DFT results

Q: What does PBEsol, harmonic, at constant volume give for CuAu-type BiNa?
A: The PBEsol harmonic phonon heat capacity CV at 298 K is 48.8 J/(mol K).

Task: estimate the PBEsol, harmonic, at constant volume result for strontium zirconium nitride (SrZrN2) [R-3m].
Answer: PBEsol harmonic phonon heat capacity CV at 298 K 82.8 J/(mol K)

Task: estimate the PBEsol, harmonic, at constant volume result for LuNiSi3 [Cmmm] (element: Ni).
Answer: PBEsol harmonic phonon heat capacity CV at 298 K 108.5 J/(mol K)

Q: What does PBEsol, harmonic, at constant volume give for AgBaClO2 [Fmmm]?
A: The PBEsol harmonic phonon heat capacity CV at 298 K is 107.0 J/(mol K).

Q: What does PBEsol, harmonic, at constant volume give for HoAuPb intermetallic [F-43m]?
A: The PBEsol harmonic phonon heat capacity CV at 298 K is 73.5 J/(mol K).

Task: estimate the PBEsol, harmonic, at constant volume result for CuPN2 [I-42d].
Answer: PBEsol harmonic phonon heat capacity CV at 298 K 64.4 J/(mol K)

Q: What does PBEsol, harmonic, at constant volume give for cesium actinium copper sulfide (CsAc2CuS4) [Cmcm] (element: Cu)?
A: The PBEsol harmonic phonon heat capacity CV at 298 K is 189.6 J/(mol K).

Q: What does PBEsol, harmonic, at constant volume give for Ra2CdWO6 [Fm-3m]?
A: The PBEsol harmonic phonon heat capacity CV at 298 K is 208 J/(mol K).

Q: What does PBEsol, harmonic, at constant volume give for lanthanum osmium iodide (La2Os2I) [P63/mmc] (element: Os)?
A: The PBEsol harmonic phonon heat capacity CV at 298 K is 123.0 J/(mol K).

Q: What does PBEsol, harmonic, at constant volume give for CsHSrTe [P-6m2] (element: Sr)?
A: The PBEsol harmonic phonon heat capacity CV at 298 K is 86.4 J/(mol K).

Q: What does PBEsol, harmonic, at constant volume give for cesium lutetium cadmium telluride (CsLuCd2Te4) [P3m1]?
A: The PBEsol harmonic phonon heat capacity CV at 298 K is 196.0 J/(mol K).

Q: What does PBEsol, harmonic, at constant volume give for bismuth niobium sulfide (BiNbS2) [P63/mmc] (at: M)?
A: The PBEsol harmonic phonon heat capacity CV at 298 K is 88.8 J/(mol K).

Q: What does PBEsol, harmonic, at constant volume give for NiP3Si2 [Imm2]?
A: The PBEsol harmonic phonon heat capacity CV at 298 K is 122.4 J/(mol K).

Q: What does PBEsol, harmonic, at constant volume give for LaIrGe [I41md]?
A: The PBEsol harmonic phonon heat capacity CV at 298 K is 72.0 J/(mol K).